| Crystal | Symmetry | Case | Theory | Remark | Mean Fermi velocity [10⁵ m/s] |
|---|---|---|---|---|---|
| anti-CdI2-type Ta₂C | - | - | WC | doubtful | 4.074 |
| 1T-PtTe₂ | - | +1% (0001) biaxial strain | OFR2 | doubtful | 5.136 |
| MgZr₃ | Pm3̄m | - | HISS+SOC | doubtful | 1.945 |
| In₂Sn | Fm3̄m | lattice fixed to that of In₂Ge | LDA | - | 9.553 |
| Ba₂LiCu | P4/mmm | - | r2SCAN+D3(BJ) | doubtful | 3.547 |
| Bi2Pt | Fm-3m | - | WC+SOC | doubtful | 6.904 |